Computed values

compound; space group; theory; result
NiRh2Pd; P4/mmm; r2SCAN; "interband ε_2 at 3 eV 12; interband ε_2 at 5 eV 4.2"
TiP-type hafnium monophosphide; -; r2SCAN; "interband ε_2 at 0.5 eV 47; interband ε_2 at 0.75 eV 38; interband ε_2 at 1 eV 33; interband ε_2 at 1.25 eV 30; interband ε_2 at 1.5 eV 28; interband ε_2 at 2 eV 20"
YMg₂Pt₂; I4/mmm; r2SCAN; "interband ε_2 at 3 eV 9.3; interband ε_2 at 5 eV 5.6"
Mg₂Ag₇Sn₂; C2/m; r2SCAN; "interband ε_2 at 3 eV 9.5; interband ε_2 at 5 eV 3.1"
YAuAs2; Cmce; r2SCAN; "interband ε_2 at 3 eV 16; interband ε_2 at 5 eV 8.6"
Ca₂Pd₂Zn₃; C2/m; r2SCAN; "interband ε_2 at 3 eV 6.9; interband ε_2 at 5 eV 3.9"
MgZr6In; Pm-3; r2SCAN; "interband ε_2 at 3 eV 8.8; interband ε_2 at 5 eV 6.6"
CuAgZn₆; P6̄m2; r2SCAN; "interband ε_2 at 0.5 eV 22; interband ε_2 at 0.75 eV 5.3; interband ε_2 at 1 eV 3.5; interband ε_2 at 1.25 eV 5.2; interband ε_2 at 1.5 eV 5.3; interband ε_2 at 2 eV 23"
Rh₄GaSi₃; R3; r2SCAN; "interband ε_2 at 0.5 eV 20; interband ε_2 at 0.75 eV 20; interband ε_2 at 1 eV 26; interband ε_2 at 1.25 eV 15; interband ε_2 at 1.5 eV 13; interband ε_2 at 2 eV 11"
TiPdCu₂; Pmmn; r2SCAN; "interband ε_2 at 3 eV 20; interband ε_2 at 5 eV 7.2"
MgIr6Si4; P-6m2; r2SCAN; "interband ε_2 at 3 eV 12; interband ε_2 at 5 eV 10"
Y2MgPd3Al4; P-4m2; r2SCAN; "interband ε_2 at 3 eV 7.3; interband ε_2 at 5 eV 6.2"
Sc₂Ru₃Al; P6₃/mmc; r2SCAN; "interband ε_2 at 0.5 eV 93; interband ε_2 at 0.75 eV 55; interband ε_2 at 1 eV 49; interband ε_2 at 1.25 eV 45; interband ε_2 at 1.5 eV 34; interband ε_2 at 2 eV 24"
Ba₂ZrIrO₆; Fm3̄m; r2SCAN; "interband ε_2 at 0.5 eV 0.95; interband ε_2 at 0.75 eV 0.22; interband ε_2 at 1 eV 0.07; interband ε_2 at 1.25 eV 0.02; interband ε_2 at 1.5 eV 0.00; interband ε_2 at 2 eV 0.01"
ScNiZn₂; Cmcm; r2SCAN; "interband ε_2 at 0.5 eV 65; interband ε_2 at 0.75 eV 44; interband ε_2 at 1 eV 39; interband ε_2 at 1.25 eV 28; interband ε_2 at 1.5 eV 18; interband ε_2 at 2 eV 19"
Sc₄B₃C₄; Cmmm; r2SCAN; "interband ε_2 at 3 eV 9.1; interband ε_2 at 5 eV 6.5"
YRh₃Ge₂; Imma; r2SCAN; "interband ε_2 at 3 eV 11; interband ε_2 at 5 eV 7.7"
HoAuAl; Pnma; r2SCAN; "interband ε_2 at 3 eV 8.9; interband ε_2 at 5 eV 8.5"
MgAg6Al2; P42/mnm; r2SCAN; "interband ε_2 at 3 eV 9.1; interband ε_2 at 5 eV 3.2"
LaMnNi₄; Cmmm; r2SCAN; "interband ε_2 at 3 eV 14; interband ε_2 at 5 eV 7.5"
Sc₃ZrPt₂; Pmc2₁; r2SCAN; "interband ε_2 at 0.5 eV 51; interband ε_2 at 0.75 eV 33; interband ε_2 at 1 eV 24; interband ε_2 at 1.25 eV 21; interband ε_2 at 1.5 eV 21; interband ε_2 at 2 eV 19"
Nb₃V₂W₄; P3̄m1; r2SCAN; "interband ε_2 at 0.5 eV 92; interband ε_2 at 0.75 eV 46; interband ε_2 at 1 eV 31; interband ε_2 at 1.25 eV 25; interband ε_2 at 1.5 eV 26; interband ε_2 at 2 eV 26"
MAX-phase niobium gallium carbide; -; r2SCAN; "interband ε_2 at 0.5 eV 25; interband ε_2 at 0.75 eV 30; interband ε_2 at 1 eV 26; interband ε_2 at 1.25 eV 24; interband ε_2 at 1.5 eV 16; interband ε_2 at 2 eV 17"
SrMg₂Ag₂Sn₂; R3̄m; r2SCAN; "interband ε_2 at 0.5 eV 5.0; interband ε_2 at 0.75 eV 2.8; interband ε_2 at 1 eV 5.7; interband ε_2 at 1.25 eV 8.2; interband ε_2 at 1.5 eV 14; interband ε_2 at 2 eV 20"
PdAu2O4; P4/ncc; r2SCAN; "interband ε_2 at 0.5 eV 13; interband ε_2 at 0.75 eV 5.3; interband ε_2 at 1 eV 6.9; interband ε_2 at 1.25 eV 6.6; interband ε_2 at 1.5 eV 12; interband ε_2 at 2 eV 7.6"
PdAsSe3; P21/m; r2SCAN+rVV10; "interband ε_2 at 0.5 eV 51; interband ε_2 at 0.75 eV 33; interband ε_2 at 1 eV 26; interband ε_2 at 1.25 eV 17; interband ε_2 at 1.5 eV 19; interband ε_2 at 2 eV 26"
TaZn8; I4/mmm; r2SCAN; "interband ε_2 at 0.5 eV 61; interband ε_2 at 0.75 eV 32; interband ε_2 at 1 eV 22; interband ε_2 at 1.25 eV 27; interband ε_2 at 1.5 eV 36; interband ε_2 at 2 eV 29"
La₂InBi₅; Cmmm; r2SCAN+rVV10; "interband ε_2 at 3 eV 14; interband ε_2 at 5 eV 6.2"
BiSc₆Te₅; C2/m; r2SCAN+rVV10; "interband ε_2 at 0.5 eV 16; interband ε_2 at 0.75 eV 6.1; interband ε_2 at 1 eV 4.7; interband ε_2 at 1.25 eV 4.9; interband ε_2 at 1.5 eV 4.0; interband ε_2 at 2 eV 5.0"
Zr₆CO₂; P3̄1m; r2SCAN; "interband ε_2 at 0.5 eV 61; interband ε_2 at 0.75 eV 40; interband ε_2 at 1 eV 24; interband ε_2 at 1.25 eV 16; interband ε_2 at 1.5 eV 17; interband ε_2 at 2 eV 16"
LaFeCo₂; R3̄m; r2SCAN; "interband ε_2 at 0.5 eV 73; interband ε_2 at 0.75 eV 45; interband ε_2 at 1 eV 32; interband ε_2 at 1.25 eV 27; interband ε_2 at 1.5 eV 25; interband ε_2 at 2 eV 21"
BaAl₃; Pmma; r2SCAN; "interband ε_2 at 3 eV 17; interband ε_2 at 5 eV 3.5"